First-principles data

[r2SCAN] LiCdBO₃ (P1̄): modulus of elasticity in shear = 34.9 GPa, elastic modulus = 92.5 GPa, Poisson coefficient = 0.32, volumetric mass density = 4.50 g cm⁻³, hydrostatic bulk modulus = 80.2 GPa, universal elastic anisotropy index = 1.7; vs measured: density 4.5 g/cm³ (α, triclinic)
[r2SCAN] Sr2DyCu2GaO7 (Ima2): modulus of elasticity in shear = 64.6 GPa, elastic modulus = 166 GPa, Poisson coefficient = 0.28, volumetric mass density = 6.41 g cm⁻³, hydrostatic bulk modulus = 125 GPa, universal elastic anisotropy index = 0.24
[r2SCAN] AgCuPO₄ (I4̄): modulus of elasticity in shear = 29.8 GPa, elastic modulus = 78.9 GPa, Poisson coefficient = 0.32, volumetric mass density = 4.94 g cm⁻³, hydrostatic bulk modulus = 52.2 GPa, universal elastic anisotropy index = 2.3
[r2SCAN] Rh₂Au₃Zn₄ (P3̄m1): modulus of elasticity in shear = 50.4 GPa, elastic modulus = 137 GPa, Poisson coefficient = 0.36, volumetric mass density = 13.2 g cm⁻³, hydrostatic bulk modulus = 159 GPa, universal elastic anisotropy index = 1.5